AuPd2V (space group P4/mmm) (+1.5% uniaxial strain along [100]) was studied in r2SCAN, where its lattice constant c equals 7.832 Å, its density equals 12.63 g/cm³, its mean distance to the nearest neighbour equals 2.674 Å, its shortest distance from Au to its first shell of neighbours equals 2.759 Å, its longest distance from Au to its first shell of neighbours equals 2.911 Å and its mean transverse strain equals -0.470 %.

Within r2SCAN with spin–orbit coupling, 2H-Te2W (space group P63/mmc) (remark: The undoped crystal's own electrons and holes change the coefficient by 10 μV/K or more up to 10¹⁹ per cm³ at 900 K, and the second set's often at heavier doping and lower temperature too. Those values hang on the gap, and on giving electrons and holes the same relaxation time. r2SCAN usually makes a gap too narrow. HSE06 gives these bands a gap of 0.98 eV) is found to have a undoped conductivity over relaxation time (600 K) of 0.0059 ×10¹⁸ per Ω m s and a undoped conductivity over relaxation time (900 K) of 0.14 ×10¹⁸ per Ω m s.

Within r2SCAN+U, MgO2Ti (space group C2) is found to have a largest atomic moment of 1.25 μB, a magnetisation of 0.00 T and a lead of parallel spins over the best other order of -117 meV per magnetic atom.

Zr3Ni2Cu4 (space group P-62m) was studied in r2SCAN, where its plasma frequency equals 3.44 eV, its rms Fermi velocity equals 3.48 ×10⁵ m/s, its resistivity times mean free path equals 15.2 ×10⁻¹⁶ Ω m², its lowest plasma frequency equals 2.58 eV, its highest plasma frequency equals 4.72 eV and its resistivity times mean free path along best axis equals 8.99 ×10⁻¹⁶ Ω m².